First-principles data

formula & space group & case & method & remark & result \\
\hline
Ba2Ca2Ga3 & C2/m & - & r2SCAN & - & mean atoms-in-molecules (AIM) charge on Ba 0.99 e; mean atoms-in-molecules (AIM) charge on Ca 1.25 e; mean atoms-in-molecules (AIM) charge on Ga -1.49 e \\
RuPd$_2$Pt$_2$ & R-3m, no. 166 & - & r2SCAN & - & bulk modulus K 241 GPa \\
Ta$_3$NbVN$_5$ & P3m1, no. 156 & - & MACE-MPA-0 (machine-learned potential) & - & bulk modulus K 331 GPa \\
PbTeS (S content 25.7%) & Fm-3m, no. 225 & substitutionally disordered alloy & HSE06 & - & theoretical bandgap energy 1.1 eV \\
Ag$_2$GaBS$_4$ & I-4, no. 82 & p-type carriers & r2SCAN with spin–orbit coupling & - & S at carrier concentration 1e+18 cm⁻³ and T = 900 K 788 uV/K; S at carrier concentration 1e+19 cm⁻³ and T = 900 K 590 uV/K; S at carrier concentration 1e+20 cm⁻³ and T = 900 K 392 uV/K; S at carrier concentration 1e+21 cm⁻³ and T = 900 K 201 uV/K \\
Y$_2$PtAu & P2$_1$/m, no. 11 & - & r2SCAN & - & elastic constant C$_{44}$ 43.3 GPa; elastic constant C$_{55}$ 24.8 GPa; elastic constant C$_{66}$ 41.1 GPa; elastic constant C$_{15}$ 7.0 GPa; elastic constant C$_{25}$ 5.8 GPa; elastic constant C$_{35}$ -0.2 GPa \\
amorphous 38.5Al$_2$O$_3$·51.9TiO$_2$·9.6Ta$_2$O$_5$ & - & - & r2SCAN+rVV10 & a learned potential made the glass & constant-volume specific heat (harmonic approximation, 500 K) 0.718 J/g·K; constant-volume specific heat (harmonic approximation, 600 K) 0.751 J/g·K \\
ScI$_3$ & R-3, no. 148 & conduction-band electrons & r2SCAN with spin–orbit coupling & - & S at carrier concentration 1e+18 cm⁻³ and T = 600 K -793 uV/K; S at carrier concentration 1e+19 cm⁻³ and T = 600 K -594 uV/K; S at carrier concentration 1e+20 cm⁻³ and T = 600 K -396 uV/K; S at carrier concentration 1e+21 cm⁻³ and T = 600 K -197 uV/K \\
Y$_2$Sn & P-62m, no. 189 & - & r2SCAN & - & Y 4d partial density of states at the Fermi level per eV per Y atom 0.44; Sn 5s partial density of states at the Fermi level per eV per Sn atom 0.010; Sn 5p partial density of states at the Fermi level per eV per Sn atom 0.11 \\
Cs$_2$AgAs & Cmcm, no. 63 & - & r2SCAN+D4 & - & static dielectric constant κ 11 \\
NiAuIn$_4$ & P4/mmm, no. 123 & - & PET-OMat-S (machine-learned potential) & - & G$_H$ 26.81 GPa; Young's modulus (Voigt–Reuss–Hill average) 69.99 GPa; elastic stiffness constant C$_{11}$ 95.03 GPa; elastic stiffness constant C$_{12}$ 39.90 GPa; elastic stiffness constant C$_{13}$ 44.71 GPa; elastic stiffness constant C$_{33}$ 90.07 GPa \\
CH$_5$NO$_2$ & Pc, no. 7 & pressure: 4 GPa & BEEF-vdW & - & softest optical mode frequency at q = 0 (negative if unstable) 50.28 cm^-1 \\
tetragonal tungsten bronze Ba$_3$Ta$_5$O$_{15}$ & - & (110) face, a half layer of O termination above a half layer of Ba, O, a half layer of O and Ta$_2$O$_2$ & r2SCAN & - & γ$_{surf}$ 1.2 J/m² \\
GaAlSb$_2$ & R3m, no. 160 & temp. 600 K & r2SCAN+rVV10 & - & lattice contribution to the thermal conductivity parallel to a 17 W/(m K); b-axis lattice thermal conductivity 17 W/(m K); lattice thermal conductivity along the c axis 16 W/(m K) \\
Ag$_2$Te$_2$Se & R-3m, no. 166 & - & r2SCAN+rVV10 & - & mass density 7.07 g cm⁻³; E$_{hull}$ (compound itself excluded from the hull) 70 meV atom⁻¹; cohesive energy 2.81 eV/atom; total density of states (TDOS) at E$_F$ 0.48 per eV per atom \\
Sr$_2$BiGaO$_6$ & I4/m, no. 87 & - & r2SCAN with spin–orbit coupling & The undoped crystal's own electrons and holes change the coefficient by 10 μV/K or more up to 10¹⁹ per cm³ at 900 K, and the second set's often at heavier doping and lower temperature too. Those values hang on the gap, and on giving electrons and holes the same relaxation time. r2SCAN usually makes a gap too narrow. HSE06 gives these bands a gap of 1.80 eV & intrinsic conductivity per unit relaxation time (σ/τ) at T = 600 K 0.00070 ×10¹⁸ per Ω m s; intrinsic conductivity per unit relaxation time (σ/τ) at T = 900 K 0.032 ×10¹⁸ per Ω m s \\
Ag$_5$Li$_4$ & I4/mmm, no. 139 & - & PBEsol & - & E$_f$ 0.0 eV/atom \\
MnVO$_3$-I & - & - & r2SCAN+U shifted to the HSE06 gap & - & long-wavelength index of refraction 2.41; high-frequency dielectric constant ε$_∞$ 5.79; real part of the complex refractive index at 589 nm 2.61; long-wavelength birefringence 0.351; 589 nm birefringence 0.464; direct optical absorption onset E$_{onset}$ at 1 μm⁻¹ 2.72 eV \\
GeAs$_4$S$_8$ & F-43m, no. 216 & - & r2SCAN+rVV10 & - & energy above the convex hull 78 meV atom⁻¹; cohesive energy 3.29 eV/atom; mass density 3.60 g cm⁻³ \\
MoPd4Cu & Pmmm & - & r2SCAN & - & elastic constant C$_{44}$ 74.9 GPa; elastic constant C$_{66}$ 113 GPa \\
Zr6PtSn & Pm-3 & (111) surface & r2SCAN & - & workfunction 3.3 eV \\
KHoP$_4$O$_{12}$ & C2/c, no. 15 & temp. 600 K & r2SCAN & - & heat-carrier mean free path (median) 2.0 nm; median v$_g$ of heat-carrying phonons 2.2 km/s; median τ of heat-carrying phonons 0.87 ps \\
SrNiC2 & Amm2 & holes & r2SCAN with spin–orbit coupling & The undoped crystal's own electrons and holes change the coefficient by 10 μV/K or more up to 10¹⁹ per cm³ at 300 K, up to 10²⁰ at 600 K and up to 10²¹ at 900 K, and the second set's often at heavier doping and lower temperature too. Those values, of which some even have their sign reversed, hang on the gap, and on giving electrons and holes the same relaxation time. r2SCAN usually makes a gap too narrow. HSE06 gives these bands a gap of 0.51 eV & S at carrier concentration 1e+18 cm⁻³ and T = 300 K 0 uV/K; S at carrier concentration 1e+19 cm⁻³ and T = 300 K 205 uV/K; S at carrier concentration 1e+20 cm⁻³ and T = 300 K 168 uV/K; S at carrier concentration 1e+21 cm⁻³ and T = 300 K 68 uV/K \\
CaRu$_2$Ga$_2$C & P4/mmm, no. 123 & - & r2SCAN & - & bulk modulus K 151 GPa \\